Ca4PCl5 (space group C2/m) / DFT-HSE06 / unit cell volume: 560.8 Å³ / number of atoms in the cell: 20
LaNdThAl₆ (space group P6mm, hexagonal) / DFT-r2SCAN / unit cell volume (Z = 1): 219.1 Å³ / volume per atom: 24.34 Å³
Cs₂Rb₂OCl₂ (space group I4/mmm, tetragonal) / DFT-r2SCAN / unit cell volume (14 atoms): 511.6 Å³
LuScInN₃ (space group Imm2, orthorhombic) / PET-OMAD-S (machine-learned potential) / unit cell volume: 146.0 Å³ / number of atoms in the cell: 12
Ni₄OsPt₁₀Zn (space group P4/mmm, tetragonal) / DFT-r2SCAN / unit cell volume (Z = 1): 224.0 Å³
AuGa (space group P-6m2) / DFT (LDA) / unit cell volume (Z = 1): 36.57 Å³
YNiSi₂ (space group Cmcm, orthorhombic) / DFT-r2SCAN / unit cell volume: 258.2 Å³ / number of formula units Z: 4
Sc₃Sb₂Te (space group P3̄m1, trigonal) / DFT (LDA) / unit cell volume: 142.9 Å³ / number of atoms in the cell: 6